Formula, Symmetry, Theory, Result
AgFeGe2O6, C2/c, r2SCAN+U shifted to the HSE06 gap, refractive index in the long-wavelength limit 1.93; electronic dielectric constant 3.74; refractive index n (λ = 589 nm) 1.98; Δn(λ → ∞) 0.051; birefringence at 589 nm 0.057; Abbe number 24
SiSeS, Ima2, r2SCAN+rVV10 shifted to the HSE06 gap, refractive index in the long-wavelength limit 2.17; electronic dielectric constant 4.72; refractive index n (λ = 589 nm) 2.25; Δn(λ → ∞) 0.220; birefringence at 589 nm 0.239; Abbe number 21
HgHfCl6, R-3, r2SCAN+rVV10 shifted to the HSE06 gap, refractive index in the long-wavelength limit 2.04; electronic dielectric constant 4.17; refractive index n (λ = 589 nm) 2.12; Δn(λ → ∞) 0.015; birefringence at 589 nm 0.024; Abbe number 18
Na2Y2UTe6, C2/m, r2SCAN+rVV10 shifted to the HSE06 gap, refractive index in the long-wavelength limit 2.59; electronic dielectric constant 6.71; refractive index n (λ = 589 nm) 2.93; Δn(λ → ∞) 0.252; birefringence at 589 nm 0.482; lowest photon energy with direct absorption coefficient α_dir ≥ 1 μm⁻¹ 1.79 eV
Cs3Nb2S11, P21/c, r2SCAN+rVV10 shifted to the HSE06 gap, refractive index in the long-wavelength limit 2.29; electronic dielectric constant 5.22; refractive index n (λ = 589 nm) 2.49; Δn(λ → ∞) 0.117; birefringence at 589 nm 0.144; lowest photon energy with direct absorption coefficient α_dir ≥ 1 μm⁻¹ 2.41 eV
Ag2Cr3TaS8, R-3m, r2SCAN shifted to the HSE06 gap, refractive index in the long-wavelength limit 3.38; electronic dielectric constant 11.4; refractive index n (λ = 589 nm) 3.38; Δn(λ → ∞) 0.092; birefringence at 589 nm 0.030; lowest photon energy with direct absorption coefficient α_dir ≥ 1 μm⁻¹ 0.86 eV
BiSnF5, C2/c, r2SCAN shifted to the HSE06 gap, refractive index in the long-wavelength limit 1.72; electronic dielectric constant 2.95; refractive index n (λ = 589 nm) 1.77; Δn(λ → ∞) 0.052; birefringence at 589 nm 0.057; Abbe number 20
Rb2HgSe, Fm-3m, r2SCAN+rVV10 shifted to the HSE06 gap, refractive index in the long-wavelength limit 2.36; electronic dielectric constant 5.58; refractive index n (λ = 589 nm) 2.71; Abbe number 3.7; lowest photon energy with direct absorption coefficient α_dir ≥ 1 μm⁻¹ 2.82 eV; calculated E_onset − Eg 0.17 eV
potassium orthomolybdate, C2/m, r2SCAN shifted to the HSE06 gap, refractive index in the long-wavelength limit 1.75; electronic dielectric constant 3.07; refractive index n (λ = 589 nm) 1.78; Δn(λ → ∞) 0.017; birefringence at 589 nm 0.018; Abbe number 35
TlPbI2Br, Cmcm, r2SCAN+rVV10 shifted to the HSE06 gap, refractive index in the long-wavelength limit 2.42; electronic dielectric constant 5.86; refractive index n (λ = 589 nm) 2.61; Δn(λ → ∞) 0.160; birefringence at 589 nm 0.222; Abbe number 9.7
K2MgHF3, Immm, r2SCAN shifted to the HSE06 gap, refractive index in the long-wavelength limit 1.46; electronic dielectric constant 2.12; refractive index n (λ = 589 nm) 1.46; Δn(λ → ∞) 0.011; birefringence at 589 nm 0.012; Abbe number 70
Cs2NaAsCl6, Fm-3m, r2SCAN+rVV10 shifted to the HSE06 gap, refractive index in the long-wavelength limit 1.90; electronic dielectric constant 3.60; refractive index n (λ = 589 nm) 1.96; Abbe number 19; lowest photon energy with direct absorption coefficient α_dir ≥ 1 μm⁻¹ 4.14 eV; calculated E_onset − Eg 0.20 eV